Calculated properties

When Sr₂CaPbO (P4/mmm) is calculated with GGA-PBEsol, the volume of the conventional unit cell (5 atoms) is 127.0 Å³.
When Nb8Mn3Fe5 (Pm-3m) is calculated with r²SCAN, the volume of the conventional unit cell (16 atoms) is 230.8 Å³.
When Co₃Pd₈ (C2/m) is calculated with r²SCAN, the volume of the conventional unit cell (22 atoms) is 309.8 Å³.
When Cr₂MnGe (P4̄2m) is calculated with r²SCAN, the volume of the conventional unit cell (16 atoms) is 238.2 Å³.
When V₄InAlN₂ (P6̄m2) is calculated with r²SCAN, the volume of the conventional unit cell is 99.68 Å³ and the number of formula units Z is 1.
We ran LDA on IrCu₇ (P4/mmm) and found that its volume of the conventional unit cell is 91.32 Å³ and its number of atoms in the cell is 8.
When SrMoS₃ (Pm3̄m) is calculated with r²SCAN, the volume of the conventional unit cell is 107.4 Å³ and the number of formula units Z is 1.
We ran GGA-PBEsol on wurtz-stannite Ag₂CdGeS₄ and found that its volume of the conventional unit cell (Z = 2) is 356.1 Å³.
When Mg₃BiAs (C2/m) is calculated with GGA-PBEsol, the volume of the conventional unit cell is 487.8 Å³ and the number of formula units Z is 4.
We ran r2SCAN+rVV10 on Ni₃SeO₈ (R3̄m) and found that its volume of the conventional unit cell (hexagonal axes) is 367.2 Å³ and its number of formula units Z is 3.
We ran MACE-MPA-0 (machine-learned potential) on pyrite-type germanium(IV) oxide and found that its volume of the conventional unit cell is 108.5 Å³ and its number of atoms in the cell is 12.
When Mg₃ZnO₄ (Cmmm) is calculated with WC, the volume of the conventional unit cell is 153.3 Å³ and the number of formula units Z is 2.